Calculated properties

1. Mg$_{14}$CrCu (space group Amm2, #38): r²SCAN average Bader volume of Mg 12.8 Å^3, average Bader volume of Cr 50.0 Å^3, average Bader volume of Cu 46.6 Å^3
2. CsUBr$_5$ (space group C2/c, #15): r²SCAN+U shifted to the HSE06 gap E$_{onset}$ (direct absorption, α = 1/μm) 3.75 eV, computed offset of the absorption onset above the band gap 0.57 eV, E$_{onset}$ (direct absorption, α = 10/μm) 4.05 eV, direct contribution to the absorption coefficient at 589 nm 0.00 per μm, ideal solar conversion efficiency of a 0.5 micron thick PV cell without phonon-assisted absorption 0.6 %
3. CsKZn$_2$Cl$_6$ (space group C2/c, #15): r²SCAN+rVV10 computed min. direct gap 4.88 eV
4. Sc2I2Br (space group C2/m): r²SCAN+rVV10 volume per atom 32 Å³/atom
5. Sc$_3$Ir$_3$Ge$_2$B (space group P-62m, #189): r²SCAN ħω_p (intraband, unscreened) 4.91 eV, lowest bare plasma energy over all polarisations 1.72 eV, lowest plasmon energy ħω_pl 18.37 eV, onset of interband transitions 0.39 eV, opaque-surface solar absorptance α$_{sol}$ 43 %, visible transmittance T$_{vis}$ at a film thickness of 10 nm 27 %
6. La2MgCoSn (space group P4/mmm): r²SCAN color coordinate L* 74, CIELAB a* (+ red, − green) 0.00, b* coordinate in CIELAB colour space 1, CIELAB chroma 1
7. Fe$_3$Al$_5$ (space group P4/mmm, #123): PBEsol heat of formation -0.4 eV per atom
8. Ca$_3$UO$_6$ (space group R-3, #148), absolute temperature 300 K: r²SCAN κ$_{lat}$ 6.2 W/(m·K), lattice contribution to thermal conductivity in the isotopically pure limit 6.2 W/(m·K), lattice thermal conductivity at a grain size of 100 nm 3.9 W/(m·K), lattice thermal diffusivity α$_L$ 2.8 mm²/s, volumetric heat capacity at constant volume 2.21 MJ/(m³ K), heat-capacity-weighted phonon–phonon linewidth in per cent of frequency 1.6
9. KTl$_2$ReF$_8$ (space group P2/m, #10): r²SCAN V$_{zz}$(Re) -28.1 ×10²¹ V/m², asymmetry parameter of the electric field gradient at Re 0.34, Re NQCC (absolute value) 1316 MHz, highest nuclear quadrupole resonance frequency of rhenium 387 MHz
10. Rb$_3$YPu$_2$Se$_6$ (space group C2/m, #12): r²SCAN+rVV10 shifted to the HSE06 gap computed offset of the absorption onset above the band gap 0.21 eV, E$_{onset}$ (direct absorption, α = 10/μm) 3.77 eV, direct contribution to the absorption coefficient at 589 nm 0.00 per μm, ideal solar conversion efficiency of a 0.5 micron thick PV cell without phonon-assisted absorption 7.5 %
11. Ca$_2$GeS$_4$ (space group Ama2, #40): r²SCAN shifted to the HSE06 gap refractive index in the long-wavelength limit 2.24, high-frequency dielectric constant ε$_∞$ 5.00, n at 589 nm 2.33, birefringence Δn at long wavelengths 0.055, birefringence (λ = 589 nm) 0.061, Abbe number (ν$_d$) 19
12. MgCu$_2$ (100)/aluminum fluoride (01-12): r²SCAN+rVV10 with HSE06 band edges (remark: this method failed a lab check: a barrier's change between two metals on one substrate) n-type SBH 3.56 eV, p-type SBH 7.18 eV
13. La$_3$CuGeS$_7$ (space group P6$_3$, #173), electron carriers: HSE06 + SOC Seebeck coefficient at 900 K and a carrier concentration of 1e+18 cm⁻³ -654 uV/K, Seebeck coefficient at 900 K and a carrier concentration of 1e+19 cm⁻³ -456 uV/K, Seebeck coefficient at 900 K and a carrier concentration of 1e+20 cm⁻³ -260 uV/K, Seebeck coefficient at 900 K and a carrier concentration of 1e+21 cm⁻³ -88 uV/K
14. CsOsCl6 (space group R-3m): r²SCAN+rVV10 Cl NQCC (absolute value) 37.7 MHz, highest nuclear quadrupole resonance frequency of chlorine 18.8 MHz
15. sulfur replacing silicon at the interface between NiSi(100) and Si(111), at a coverage of 0.65 × 10¹⁴ atoms cm⁻²: r²SCAN (remark: the contact is strongly strained; the reference site may not be converged; an idealized interface; this method failed its lab check) energy change on moving the impurity from bulk silicon to the interface -1.56 eV, bulk-to-interface segregation energy ΔE$_{seg}$ (NiSi bulk reference) -0.95 eV
16. C$_7$H$_{14}$ClN$_{10}$O$_6$Sm (space group P-1, #2): r²SCAN+rVV10 C$_{11}$ 33.8 GPa, C$_{12}$ 19.6 GPa, C$_{13}$ 23.1 GPa, C$_{22}$ 44.9 GPa, C$_{23}$ 16.8 GPa, C$_{33}$ 65.1 GPa
17. tetragonal CHN, at a pressure of 4.5 GPa: r²SCAN+D3(BJ) lowest zone-center optical phonon frequency (negative if imaginary) 307.1 cm^-1
18. Ba$_3$Si$_2$Te$_6$ (space group R-3c, #167), (01-12) surface: r²SCAN surface energy γ 0.2 J m⁻²
19. Ge8Si5C3 (space group Cm), P substituting for Si (site 1 of 5), 1 in 15: BEEF-vdW (remark: doubtful: it includes the strain energy of another functional's geometry) ΔE$_{sub}$ 0.3 eV
20. Na4NiRhO6 (space group C2): r²SCAN+U μ_Ni -1.25 μB, μ_Rh 0.96 μB
21. Sr$_5$CaSe$_6$ (space group C2/m, #12): r²SCAN+rVV10 m*$_{DOS}$ (electrons) 0.97 m_e, electron effective density of states (Nc) at 300 K 2.4e+19 per cm³, energy separation to the next conduction band 0.58 eV, effective mass of holes 0.81 m_e, m$_{dh}$* 1.6 m_e, valence-band effective DOS at 300 K 5.2e+19 per cm³
22. YCrSnO$_6$ (space group Cc, #9): HSE06 computed E$_g$ 1.7 eV
23. Se2S (space group C2), at 300 K: r²SCAN+rVV10 κ$_{lat}$ 1.8 W/(m·K), lattice contribution to thermal conductivity in the isotopically pure limit 1.8 W/(m·K), lattice thermal conductivity at a grain size of 100 nm 1.5 W/(m·K), lattice thermal diffusivity α$_L$ 1.2 mm²/s, volumetric heat capacity at constant volume 1.49 MJ/(m³ K), heat-capacity-weighted phonon–phonon linewidth in per cent of frequency 3.0
24. Hf5Ge4 (space group P63/mcm): r²SCAN R(450 nm) 46 %, R(550 nm) 51 %, R(633 nm) 52 %, R(650 nm) 51 %